DFT results

r²SCAN-L gives TlAsS2 (P2_1/c, no. 14) a calculated electronic band gap of 1.8 eV. Experiment gives it a band gap of 1.8 eV (lorandite).

r²SCAN shifted to the HSE06 gap predicts that LiCe2GaS5 (Cmc21) has a refractive index for 589 nm light polarised parallel to the a-axis of 2.64, a real part of the refractive index for E ∥ b at 589 nm of 2.46 and an index of refraction for c-polarized light (589 nm) of 2.54.

r²SCAN+rVV10 predicts that LaPdSb (P63mc) has an absorptive part of the interband relative permittivity at 3 eV of 12 and an absorptive part of the interband relative permittivity at 5 eV of 8.6.

r²SCAN+rVV10 predicts that Rb8Bi2Se (Immm, no. 71) has a formation energy per atom of -0.7 eV atom⁻¹.

r²SCAN+U gives Co(VO)2(PO4)2 (P2_1/c, no. 14) a lattice vibrational free energy at 50 K of 89 meV per atom, a lattice vibrational free energy at 100 K of 88 meV per atom, a lattice vibrational free energy at 200 K of 82 meV per atom, a lattice vibrational free energy at 298 K of 69 meV per atom, a lattice vibrational free energy at 600 K of -2 meV per atom and a lattice vibrational free energy at 1000 K of -148 meV per atom.

r2SCAN gives Pd7InSe2 (I4/mmm) a Re(ε) at 633 nm of -7.2 and an absorptive part ε_2 of the complex permittivity for 633 nm light of 17.

r²SCAN+U gives Eu2Fe(BO3)2 (C2/m, no. 12) an electron effective mass m_n* (density of states) of 0.78 m_e, a conduction-band effective DOS at 300 K of 1.7e+19 cm^-3, an energy offset of the next same-spin conduction band of 0.67 eV, an energy separation to the opposite-spin conduction band minimum of 0.95 eV, a hole mass of 11 m_e and an effective hole mass for density of states calculations of 10 m_e.

G0W0 with spin-orbit coupling gives LiBiSe2 (P-3m1, no. 164) a calculated electronic band gap of 1.1 eV.

r2SCAN predicts that LaZn4 (Cmcm) has a Re(ε) at 633 nm of -4.9 and an absorptive part ε_2 of the complex permittivity for 633 nm light of 18.

r²SCAN+rVV10 gives K3La2BiS6 (C2/m, no. 12) a linear pressure coefficient of E_g of -46.7 meV/GPa, a calculated band gap volume deformation potential of 1.99 eV, a calculated logarithmic volume derivative of the minimum direct bandgap of 1.69 eV and a bulk modulus −V(∂P/∂V) of 42.5 GPa.

r²SCAN+rVV10 gives Ba2LaSnS5 (Cmc2_1, no. 36) (remark: has imaginary modes) a most imaginary phonon frequency of -233 cm^-1 and a maximum phonon frequency of 332 cm^-1.

r2SCAN gives CaLa2Pt4Ga3 (P-4m2) a reflectivity (450 nm) of 41 %, a reflectivity (550 nm) of 44 %, a reflectivity (633 nm) of 46 % and a reflectivity (650 nm) of 47 %.

PBEsol+SOC gives DyCu2Si2 (I4/mmm, no. 139) a magnetic moment of 0.9 μB/atom.

r2SCAN predicts that Bi2RuO6 (C2/m) has a m*_h,b of 0.51 m_e, an effective hole mass along a direction tilted 19° from the normal to the a–b plane of 4.8 m_e and a m_h* (19° from a) of 7.1 m_e.

r²SCAN+rVV10 gives Tl2AgTaS4 (P21/c) a ΔE_hull of 0.0 meV per atom, a cohesive energy E_c of 4.29 eV atom⁻¹, a density of 6.61 g/cc and a SOC-corrected formation energy of -0.681 eV atom⁻¹.

PBEsol gives Rh2O3(II)-type gallia (-1% uniaxial strain along [001]) (remark: without LO-TO splitting) a highest Γ-point phonon frequency of 720 cm^-1. As measured, unstrained Ga2O3 (β, C2/m) has a highest zone-centre phonon of 772 cm⁻¹ (298 K, Ag(10), highest Raman-active mode).